PtMnSbO6 in C2/c was studied in r2SCAN+U, where its shortest Mn–O distance equals 1.97 Å, its shortest Sb–O distance equals 1.97 Å and its shortest Pt–O distance equals 1.99 Å.
CdRaAs2O7 in P-1 was studied in DFT-r2SCAN, where its shortest As–O distance equals 1.66 Å, its shortest Cd–O distance equals 2.22 Å and its shortest Ra–O distance equals 2.74 Å.
Ag5InF8 in I-4 was studied in DFT-r2SCAN, where its shortest In–F distance equals 2.15 Å and its shortest Ag–F distance equals 2.36 Å.
intermetallic CaPd3Sn2 in C2/m was studied in DFT-r2SCAN, where its shortest Pd–Sn distance equals 2.61 Å, its shortest Ca–Pd distance equals 3.15 Å and its shortest Ca–Sn distance equals 3.26 Å.
Within r2SCAN+rVV10, strontium gold antimonide (Sr3Au4Sb2) in C2/m is found to have a shortest Au–Sb distance of 2.71 Å, a smallest gold–gold separation d_min of 2.72 Å and a shortest Sr–Au distance of 3.38 Å.
lead monosulfide in P63/m was studied in r2SCAN+rVV10, where its shortest Pb–S distance equals 2.65 Å.
AuSeO4 in P-1 was studied in r2SCAN+rVV10, where its shortest Se–O distance equals 1.60 Å and its shortest Au–O distance equals 2.00 Å.
intermetallic CaAg3 in P63/mmc was studied in DFT-r2SCAN, where its smallest silver–silver separation d_min equals 2.90 Å and its shortest Ca–Ag distance equals 3.12 Å.
Within r2SCAN+rVV10, barium neptunium sulfide (BaNp2S4) in Cmcm is found to have a shortest Np–S distance of 2.72 Å and a shortest Ba–S distance of 3.07 Å.
V2Co2GaSb in I-42d was studied in DFT-r2SCAN, where its shortest V–Co distance equals 2.36 Å, its shortest Co–Ga distance equals 2.41 Å and its shortest Co–Sb distance equals 2.46 Å.
intermetallic Am4Pd3Cu in Pmm2 was studied in DFT-r2SCAN, where its shortest Pd–Cu distance equals 2.62 Å, its smallest palladium–palladium separation d_min equals 2.79 Å and its shortest Am–Pd distance equals 3.02 Å.
intermetallic Mg5Zn3 in C2/m was studied in DFT-r2SCAN, where its smallest magnesium–magnesium separation d_min equals 2.67 Å, its smallest zinc–zinc separation d_min equals 2.68 Å and its shortest Mg–Zn distance equals 2.80 Å.
Within DFT-r2SCAN, scandium titanium antimonide (Sc3TiSb4) in Cmmm is found to have a shortest Ti–Sb distance of 2.86 Å and a shortest Sc–Sb distance of 2.91 Å.
strontium copper germanide (Sr2Cu3Ge) in Fmmm was studied in DFT-r2SCAN, where its shortest Cu–Ge distance equals 2.42 Å and its shortest Sr–Cu distance equals 3.24 Å.
intermetallic Zr3RhGa5 in P-62m was studied in DFT-r2SCAN, where its smallest gallium–gallium separation d_min equals 2.56 Å, its shortest Rh–Ga distance equals 2.60 Å and its shortest Zr–Rh distance equals 2.74 Å.
cesium rubidium mercury chloride (CsRbHgCl4) in P21/m was studied in r2SCAN+rVV10, where its shortest Hg–Cl distance equals 2.44 Å, its shortest Rb–Cl distance equals 3.27 Å and its shortest Cs–Cl distance equals 3.38 Å.
americium(III) oxychloride in P4/nmm was studied in DFT-r2SCAN, where its shortest Am–O distance equals 2.33 Å and its shortest Am–Cl distance equals 3.11 Å.
Ca3CuAl3 in C2/m was studied in DFT-r2SCAN, where its shortest Cu–Al distance equals 2.49 Å, its smallest aluminum–aluminum separation d_min equals 2.71 Å, its shortest Ca–Cu distance equals 3.09 Å and its shortest Ca–Al distance equals 3.16 Å.
Within DFT-r2SCAN, RaSn(BO3)2 in R-3 is found to have a shortest B–O distance of 1.38 Å, a shortest Sn–O distance of 2.05 Å and a shortest Ra–O distance of 2.81 Å.
Within r2SCAN+rVV10, C3H2O4 in P41212 is found to have a shortest C–H distance of 1.09 Å and a shortest C–O distance of 1.20 Å.
Within DFT-r2SCAN, intermetallic Yb3Cu6Sn5 in Immm is found to have a shortest Cu–Sn distance of 2.59 Å and a shortest Yb–Cu distance of 3.08 Å.
Within r2SCAN+rVV10, RaSr2Po3 in P-3m1 is found to have a shortest Sr–Po distance of 3.43 Å and a shortest Ra–Po distance of 3.62 Å.
yttrium sulfofluoride in Pnma was studied in DFT-r2SCAN, where its shortest Y–F distance equals 2.28 Å and its shortest Y–S distance equals 2.70 Å.
intermetallic Y4Ni3Pt in Pm was studied in DFT-r2SCAN, where its smallest nickel–nickel separation d_min equals 2.51 Å, its shortest Ni–Pt distance equals 2.63 Å and its shortest Y–Ni distance equals 2.84 Å.
intermetallic La7Sc in Fm-3m was studied in DFT-r2SCAN, where its smallest lanthanum–lanthanum separation d_min equals 3.68 Å and its shortest La–Sc distance equals 3.68 Å.
Within r2SCAN+rVV10, tin bismuth antimonide (Sn4BiSb) in Pmmm is found to have a smallest bismuth–bismuth separation d_min of 3.08 Å, a smallest antimony–antimony separation d_min of 3.08 Å and a smallest tin–tin separation d_min of 3.08 Å.
Within r2SCAN+U, potassium strontium neptunium oxide (K2SrNpO4) in P2/m is found to have a shortest Np–O distance of 2.19 Å, a shortest Sr–O distance of 2.51 Å and a shortest K–O distance of 2.74 Å.
Within DFT-r2SCAN, intermetallic Nb6MoMn in I4/mmm is found to have a shortest Nb–Mn distance of 2.78 Å, a shortest Nb–Mo distance of 2.78 Å and a smallest niobium–niobium separation d_min of 2.82 Å.
Within r2SCAN+U, cesium copper cobalt fluoride (Cs2Cu3CoF10) in P-1 is found to have a shortest Cu–F distance of 1.86 Å, a shortest Co–F distance of 2.01 Å and a shortest Cs–F distance of 2.89 Å.
Within DFT-r2SCAN, YCuS2 in P3m1 is found to have a shortest Cu–S distance of 2.29 Å and a shortest Y–S distance of 2.67 Å.
CuH8C10O4F6 in P-1 was studied in r2SCAN+rVV10, where its shortest H–C distance equals 1.08 Å, its shortest C–O distance equals 1.27 Å, its shortest C–F distance equals 1.34 Å and its shortest Cu–O distance equals 1.91 Å.
Rb3Hg4F12 in Im-3 was studied in DFT-r2SCAN, where its shortest Hg–F distance equals 2.25 Å and its shortest Rb–F distance equals 3.00 Å.